Calculated properties

We ran r2SCAN on Ge₂O₃S (P2₁, #4) and found that its density ρ is 3.607 g/cc, its cell length a is 5.026 Å, its lattice parameter b is 7.320 Å, its lattice constant c is 5.640 Å, its angle between the a and c axes of the conventional cell is 90.69 ° and its mean interatomic distance between sulfur and its 2 nearest neighbouring atoms is 2.195 Å.